First-principles data

formula	space group	system	theory	remark	result	experiment
Ag1 Mg4 Sr1 Zn2	R-3m	cadmium substitutional on silver (Cd_Ag), 25% Cd	HSE	-	D(E) averaged from about 0.4 eV below to about 0.4 eV above E_F 0.360 states/eV per atom	-
HfZr2Co2	P4/mbm	-	r²SCAN	-	critical temperature for antiferromagnetic order 336 K; T_MF 434 K; T_CW -23 K; magnon energy bandwidth 379 meV; speed of the fastest magnons 96 km s⁻¹; velocity of the slowest spin waves 67 km s⁻¹	-
B2 O6 Pu1 Yb1	R-3	-	r²SCAN+U	-	minimum boron–oxygen bond distance d_min 1.38 angstrom; minimum ytterbium–oxygen bond distance d_min 2.28 angstrom; minimum plutonium–oxygen bond distance d_min 2.35 angstrom	-
Ba1 Fe1 H1 Hf1 N2 P1 Sr1(001) surface	P4/nmm	-	r²SCAN	-	work function φ 1.13 eV	-
C1 Nb1 V2(010) surface	Cmcm	4.4 Å film	optB88-vdW	-	calculated bandgap 0.00 eV	-
Cl1 H1 I1 Np1	R3m	-	r²SCAN+rVV10	-	mean Bader charge on neptunium atoms 1.86 e; mean Bader charge on hydrogen atoms -0.59 e; mean Bader charge on iodine atoms -0.56 e; mean Bader charge on chlorine atoms -0.71 e	-
Ca2Ti2S3O3	Fmm2	-	GGA-PBEsol	doubtful	directional harmonic mean hole mass ⟨1/m_h*⟩⁻¹ 0.417 m_0	-
Ca1 Cu4 Ni2	I4/mmm	-	HSE	-	D(E) averaged from about 0.2 eV below to about 0.2 eV above E_F 0.320 states/eV per atom	-
Ba2 S3 Tl2	C2/m	-	r²SCAN+rVV10 shifted to the HSE06 gap	-	long-wavelength refractive index 2.64; clamped-ion dielectric permittivity ε(∞) 6.95; 589 nm refractive index 3.04; long-wavelength refractive-index anisotropy 0.148; Δn(589 nm) 0.358; energy at which direct absorption first reaches 1 per micrometre 2.17 eV	-
Al3 N4 Y1	Cm	carbon substitutional on nitrogen (C_N), site 2a at 0.57 0 0.27, in the growth that favours it most	r²SCAN with HSE06 band edges	-	ΔE_f(q = +3) with the Fermi energy at the VBM -2.70 eV; ΔE_f(q = +2) with the Fermi energy at the VBM -1.50 eV; ΔE_f(q = 0) with the Fermi energy at the VBM 1.92 eV; ΔE_f(q = -1) with the Fermi energy at the VBM 4.18 eV	-
Al2 Sc1 Sn1	I4/mmm	-	r²SCAN	-	bulk modulus B 84 GPa	-
monoclinic zirconium(IV) oxide	P2_1/c	lithium at an interstitial site (Li_i), in the growth that favours it most	r²SCAN with HSE06 band edges	-	defect formation energy with E_F halfway between the VBM and CBM -0.69 eV	-
F4 N1 O3 Rb1 Te1	P-1	-	r²SCAN	-	Te 5p orbital occupancy per atom 1.5; band center ε_5p − E_VBM of occupied Te states -4.92 eV; O 2p orbital occupancy per atom 4.5; band center ε_2p − E_VBM of occupied O states -2.98 eV; F 2p orbital occupancy per atom 5.6; band center ε_2p − E_VBM of occupied F states -3.54 eV	-
double perovskite Sr2InOsO6	-	-	r²SCAN	-	rms atomic displacement of strontium per Cartesian direction at 298 K 0.085 angstrom; rms atomic displacement of indium per Cartesian direction at 298 K 0.061 angstrom; rms atomic displacement of osmium per Cartesian direction at 298 K 0.053 angstrom; rms atomic displacement of oxygen per Cartesian direction at 298 K 0.090 angstrom	-
CaGa2O4	P21/m	-	r²SCAN	-	static dielectric constant κ 12.6	CaGa2O4 (phase not stated): static permittivity = 10.6 (ceramic, at microwave frequency, sintered at 1275 C)
Hf3 In1 Zn2	P4/mmm	-	r²SCAN	-	lowest zone-center optical phonon frequency (negative if imaginary) 63.57 1/cm	-
Be2 Dy2 Ge1 O7(101) surface	P-42_1m	Dy termination above O, from the bulk band edges	HSE	4f levels left out	surface electron affinity 1.18 eV	-
As1 P3 Se2 Y6	C2/m	-	r²SCAN	-	bulk modulus B 87 GPa	-
CuRh2O4	I41/amd	-	r²SCAN	-	absorptive part of the interband relative permittivity at 3 eV 7.4; absorptive part of the interband relative permittivity at 5 eV 2.8	-
Sc3Pd2Au2	C2/m	-	r²SCAN	-	zz component of the Pd electric-field-gradient tensor in its principal axis system -1.87 ×10²¹ V/m²; modulus of the palladium nuclear quadrupole coupling e²Qq/h 29.9 MHz; highest ν_NQR(Pd) 8.94 MHz	-
praseodymium orthoborate	Pnma	at 600 K	r²SCAN	-	single-grain lattice thermal conductivity κ_l (a axis, 100 nm grain) 1.9 W/m-K; lattice thermal conductivity κ_L of an individual 100 nm crystallite along the b axis 2.1 W/m-K; c-axis lattice thermal conductivity of a single 100 nm grain 2.1 W/m-K	-
La12Si5Bi	Immm	-	r²SCAN	-	elastic constant C11 68.8 GPa; elastic constant C12 30.0 GPa; elastic constant C13 32.4 GPa; elastic constant C22 76.2 GPa; elastic constant C23 30.6 GPa; elastic constant C33 82.0 GPa	-
Mn5GeSi2	Amm2	double counting: fixed, kelvin: 600	r²SCAN+DMFT at 600 K with a fixed double counting, paramagnetic	-	band gap of the paramagnetic state from DMFT 0.0 eV; largest equal-time local moment ⟨m_z²⟩^(1/2) from dynamical mean-field theory (DMFT) 2.95 Bohr magnetons	-
Ba1 Hf1 S2 Se1	P4/mmm	-	r²SCAN+rVV10	-	bulk-to-shear modulus ratio 1.75; longitudinal sound velocity v_L 4.84 km s⁻¹; shear wave velocity 2.75 km s⁻¹; average sound velocity 3.06 km s⁻¹; Debye characteristic temperature 309 K; lower limit of lattice thermal conductivity 0.66 W/m-K	-